[r2SCAN] LaY5Ag4 (#123): principal component of the electric field gradient at the lanthanum site = -8.39 ×10²¹ V/m², electric field gradient asymmetry η at the lanthanum nucleus = 0.00, La quadrupolar coupling constant CQ (absolute value) = 41.8 MHz, La NQR frequency ν_NQR (highest line) = 8.95 MHz
[r2SCAN+rVV10] BiGaSe3 (#11): principal component of the electric field gradient at the bismuth site = 11.6 ×10²¹ V/m², electric field gradient asymmetry η at the bismuth nucleus = 0.07, Bi quadrupolar coupling constant CQ (absolute value) = 119 MHz, Bi NQR frequency ν_NQR (highest line) = 19.7 MHz, principal component of the electric field gradient at the gallium site = -5.77 ×10²¹ V/m², electric field gradient asymmetry η at the gallium nucleus = 0.31
[r2SCAN] Mg2HfFe9 (#166): principal component of the electric field gradient at the magnesium site = 0.33 ×10²¹ V/m², electric field gradient asymmetry η at the magnesium nucleus = 0.00, Mg quadrupolar coupling constant CQ (absolute value) = 1.59 MHz, Mg NQR frequency ν_NQR (highest line) = 0.476 MHz, principal component of the electric field gradient at the hafnium site = 23.2 ×10²¹ V/m², electric field gradient asymmetry η at the hafnium nucleus = 0.00
[r2SCAN] Nb6AuAl (Pm-3): principal component of the electric field gradient at the niobium site = 8.98 ×10²¹ V/m², electric field gradient asymmetry η at the niobium nucleus = 0.03, Nb quadrupolar coupling constant CQ (absolute value) = 69.5 MHz, Nb NQR frequency ν_NQR (highest line) = 11.6 MHz, principal component of the electric field gradient at the gold site = 0.00 ×10²¹ V/m², principal component of the electric field gradient at the aluminum site = 0.00 ×10²¹ V/m²
[r2SCAN] CuIn4 (#123): principal component of the electric field gradient at the copper site = 0.41 ×10²¹ V/m², electric field gradient asymmetry η at the copper nucleus = 0.00, Cu quadrupolar coupling constant CQ (absolute value) = 2.19 MHz, Cu NQR frequency ν_NQR (highest line) = 1.10 MHz, principal component of the electric field gradient at the indium site = 8.13 ×10²¹ V/m², electric field gradient asymmetry η at the indium nucleus = 0.37
[r2SCAN+rVV10] Mo3Se2S4 (#187): principal component of the electric field gradient at the selenium site = -9.74 ×10²¹ V/m², electric field gradient asymmetry η at the selenium nucleus = 0.00
[r2SCAN] TlAgCd2F8 (#47): principal component of the electric field gradient at the thallium site = 15.3 ×10²¹ V/m², electric field gradient asymmetry η at the thallium nucleus = 0.16, principal component of the electric field gradient at the silver site = -2.24 ×10²¹ V/m², electric field gradient asymmetry η at the silver nucleus = 0.55, principal component of the electric field gradient at the cadmium site = -2.97 ×10²¹ V/m², electric field gradient asymmetry η at the cadmium nucleus = 0.71
[r2SCAN] ScMg2 (#12): principal component of the electric field gradient at the scandium site = 0.95 ×10²¹ V/m², electric field gradient asymmetry η at the scandium nucleus = 0.31, Sc quadrupolar coupling constant CQ (absolute value) = 5.08 MHz, Sc NQR frequency ν_NQR (highest line) = 1.08 MHz